Simulation summary

Crystal; Space group; System; Theory; Remark; Result
AlCr3FeSe8Zn; R3m; -; MACE-MPA-0 (machine-learned potential); not the ground state; mean atomic volume 21.2 Å^3/atom
AsFeSe; P21; -; r²SCAN; -; ΔE_f -0.22 eV atom⁻¹
ErKO2; R-3m; antisite K on the Er sublattice; r2SCAN with HSE06 band edges; further charges may be stable; "zero-phonon transition energy for electron capture by the q = -1 defect 3.86 eV; relaxation energy E_rel (electron capture, initial charge -1) 1.08 eV; mean phonon energy of the q → q − 1 electron-capture transition with q = -1 40 meV; lower bound on the HR factor for electron capture at charge -1 27.3; classical electron capture barrier for charge state -1 1.78 eV; emission maximum assuming radiative electron capture by a center of charge -1 2.78 eV"
NiRu4V3; I4/mmm; -; r²SCAN; -; "product of resistivity and electron mean free path along the least favourable axis 14.7 ×10⁻¹⁶ Ω m²; transport spin polarization -17 %"
interface of InxGa1−xAs (x = 0.8125) with In0.125Al0.875As0.8125Sb0.1875 on a (110) InP substrate; -; -; HSE06 with spin–orbit coupling; -; "conduction band offset of In0.125Al0.875As0.8125Sb0.1875 with respect to In0.8125Ga0.1875As 0.950 eV; valence band offset of In0.8125Ga0.1875As with respect to In0.125Al0.875As0.8125Sb0.1875 0.302 eV; calculated band gap of In0.8125Ga0.1875As 0.460 eV; calculated band gap of In0.125Al0.875As0.8125Sb0.1875 1.712 eV"
Ba2KO15P5; Pc; -; r²SCAN; -; elastic stiffness constant C46 3.5 GPa
D022 Pd3V; -; +1.5% [100]/[001] shear strain; PBEsol+DMFT; -; "largest long-lived d-shell local moment in the paramagnetic state 1.071 Bohr magnetons; largest instantaneous d-shell moment m_inst 2.209 Bohr magnetons; mass enhancement factor 1.837"
MoNiP2; P63/mmc; -; r²SCAN; -; calculated bandgap 0.00 eV
amorphous Ge40As17Se43; -; -; r2SCAN+rVV10; "a learned potential made the glass; its conductivities tend to be high"; "amorphous limit of thermal conductivity (Cahill–Pohl) at 300 K 0.36 W/mK; high-T Cahill-Watson-Pohl minimum thermal conductivity 0.37 W/mK; compressional wave velocity 2.77 km/s; transverse speed of sound 1.56 km/s"
KBe2(BO3)F2; R-3c; -; r²SCAN; -; hole effective mass in the ab plane 2.2 mₑ
InMg3Y2; Fmmm; -; r²SCAN; -; bulk elastic modulus 49 GPa
GdScSi; I4/mmm; -; r²SCAN; -; "phonon cutoff frequency 303 cm⁻¹; phonon band centre 172 cm⁻¹; θ_D (from mean phonon frequency) 329 K; largest phonon band gap 0 cm⁻¹; ZPE 31.9 meV per atom; specific isochoric heat capacity c_v at T = 298 K 0.304 J/(g K)"
Li4HgP2; R-3m; -; MACE-MPA-0 (machine-learned potential); -; "modulus of rigidity (Hill average) 18.80 GPa; Hill Young's modulus E_H 47.97 GPa; elastic modulus C11 76.92 GPa; elastic modulus C12 20.67 GPa; elastic modulus C13 11.55 GPa; elastic modulus C33 80.19 GPa"
Cd2Se3TeZn2; C2; -; r2SCAN+rVV10; -; "principal component of the electric field gradient at the cadmium site 2.07 ×10²¹ V/m²; Cd-site field-gradient asymmetry parameter 0.25; principal component of the electric field gradient at the zinc site 0.70 ×10²¹ V/m²; Zn-site field-gradient asymmetry parameter 0.77; absolute value of eQV_zz/h at the zinc nucleus 2.07 MHz; highest NQR transition frequency for Zn 0.568 MHz"
AgGaNiSc; P-3m1; -; r²SCAN; -; mean atomic volume 16.5 Å^3/atom
BeCdGe2P4; I-4; -; AMSET without the carriers' screening of phonons (r2SCAN's bands fitted to HSE06's, with spin-orbit coupling); -; "Fröhlich scattering fraction for electrons in the impurity-free crystal at 300 K 91 %; n-type power factor anisotropy at 300 K (AMSET, best-axis peak over worst-axis value at the same doping) 1.0; maximum n-type power factor along the best axis at 300 K (AMSET) 23.1 μW/(cm K²); n-type electrical conductivity from AMSET at a carrier density of 10¹⁹ cm⁻³ and T = 300 K 400 S/cm; AMSET-calculated mobility at 300 K for an electron concentration of 10¹⁹ cm⁻³ 250 cm²/Vs"